First-principles data

Compound  Symmetry  Case  Functional  Remark  Result
monoclinic HfO2  P21/c  Mg on Hf's site next to Sr on Hf's site  PBE0  the host may rearrange around Mg_Hf–Sr_Hf(0); the host may rearrange around Mg_Hf–Sr_Hf(-2)  transition level (0/-2) above Ev 1.58 eV
AgSn2Sb3  Cc  neutral Ag-on-Sn antisite (site 2 of 2), 36-atom cell  r²SCAN  -  electronic DOS in a window of about ±0.4 eV centered on the Fermi energy 0.270 states/eV per atom
HfRe4Y  P63mc  -  r²SCAN  -  volume 18 Å³ per atom
BBa2N3Sr  P4/mmm  -  r²SCAN  -  magnitude of the Sr quadrupole coupling constant 72.4 MHz; highest Sr NQR frequency 12.1 MHz; electric field gradient Vzz at B -3.34 ×10²¹ V/m²; η of the EFG at B 0.00; magnitude of the B quadrupole coupling constant 3.28 MHz; highest B NQR frequency 1.64 MHz